With r2SCAN, we obtain for LiPt2Sn3 (P6_3/mmc, #194) a conventional cell volume of 228.8 Å³ and a number of formula units Z of 2.

Calculations on Ti2Nb3Co5 (P4/mmm) with r2SCAN yield a conventional cell volume of 133.9 Å³ and a number of formula units Z of 1.

Calculations on VO2(B) (C2/m) with r2SCAN yield a volume of the unit cell (Z = 8) of 270.5 Å³.

Calculations on Hf2NiAl3 (R-3m, #166) with LDA yield a cell volume (hexagonal axes) of 276.3 Å³ and a number of atoms in the cell of 18.

Calculations on orthorhombic perovskite SrSnO3 (Pnma, #62) with rigid-ion Morse (force field) yield a unit cell volume of 267.2 Å³ and a number of formula units Z of 4.

Calculations on Cu3Ga (Fm-3m, #225) with OFR2 yield a volume of the conventional unit cell (16 atoms) of 192.0 Å³ and a volume per atom of 12.00 Å³.

With PBEsol, we obtain for HfGe2 (Cmcm, #63) a cell volume V (Z = 4) of 209.7 Å³.

With r2SCAN, we obtain for ScTaAl (P4/nmm, #129) a unit-cell volume (Z = 2) of 120.9 Å³ and a volume per atom of 20.15 Å³.

With r2SCAN, we obtain for Hf2ZrNbN4 (Pmmm) a cell volume V of 91.94 Å³, a number of formula units Z of 1 and a volume per atom of 11.49 Å³.

Calculations on Na2CdFeF7 (Imma, #74) with PBE+U yield a conventional cell volume (44 atoms) of 653.4 Å³ and a volume per atom of 14.85 Å³.

Calculations on C10H10BCl3CuF4N2S2 (P-1, #2) with r²SCAN+rVV10 yield a volume of the conventional unit cell (Z = 2) of 794.0 Å³.

With r²SCAN+rVV10, we obtain for C14H12N2O4 (P-1) a volume of the conventional unit cell (Z = 1) of 290.9 Å³.

With r2SCAN, we obtain for NbSi (P2_13, #198) a volume of the conventional unit cell of 128.3 Å³ and a number of atoms in the cell of 8.

Calculations on HgCdSeTe (I-4m2) with PET-OMat-S (machine-learned potential) yield a unit cell volume of 1070 Å³ and a number of formula units Z of 8.

Calculations on Ca2CdSnN (P4/mmm) with r²SCAN+D3(BJ) yield a cell volume V of 106.9 Å³, a number of atoms in the cell of 5 and a volume per atom of 21.38 Å³.

Calculations on MnSi2 (P4/mmm, #123) with PET-OMat-S (machine-learned potential) yield a unit cell volume (Z = 1) of 39.08 Å³.